Calculated properties

Formula, Space group, Theory, Result
HfWMn, Imma, r2SCAN, mean atoms-in-molecules (AIM) basin volume for Hf 14.4 Å³; mean atoms-in-molecules (AIM) basin volume for W 20.7 Å³; mean atoms-in-molecules (AIM) basin volume for Mn 14.3 Å³
LaC2BrO6, C2/c, r2SCAN, mean atoms-in-molecules (AIM) basin volume for La 18.9 Å³; mean atoms-in-molecules (AIM) basin volume for C 3.0 Å³; mean atoms-in-molecules (AIM) basin volume for Br 29.1 Å³; mean atoms-in-molecules (AIM) basin volume for O 15.3 Å³